Calculated properties

monoclinic Ga₂IrO₅ (space group C2/c, monoclinic) by DFT (r2SCAN) => unit cell volume 330.9 Å³, number of formula units Z 4, volume per atom 10.34 Å³